Simulation summary

formula & space group & theory & optical absorption per unit volume of a small spherical particle in water between 400 and 700 nm [μm²/μm³] & optical absorption per unit volume of a small spherical particle in water between 700 and 1350 nm [μm²/μm³] \\
\hline
La5PS4 & I4/mmm & r²SCAN+rVV10 & 24 & 27 \\
LaMgNiSn2 & P4/nmm & r²SCAN & 15 & 5.7 \\
Ni$_{12}$GaSb$_{3}$ & P4/mmm & r²SCAN & 20 & 3.0 \\
LiPd$_{3}$Al & Cmcm & r²SCAN & 23 & 4.6 \\
La$_{3}$Ir$_{2}$Ga$_{4}$ & C2/m & r²SCAN & 16 & 5.3 \\
YAu$_{2}$Si & Pnma & r²SCAN & 13 & 4.8 \\
Ta$_{2}$V$_{3}$Si & R$\bar{3}$m & r²SCAN & 12 & 4.6 \\
MoRh$_{2}$Pt$_{4}$ & C2/m & r²SCAN & 7.2 & 2.0 \\
Sr2Ag3Ga2 & Cmcm & r²SCAN & 23 & 6.4 \\
Y$_{2}$Pd$_{3}$ZnGa$_{4}$ & P$\bar{4}$m2 & r²SCAN & 29 & 4.2 \\
YCu$_{2}$ & P6/mmm & r²SCAN & 28 & 3.1 \\
Sr2Rh6As5 & I4/mmm & r²SCAN & 20 & 6.1 \\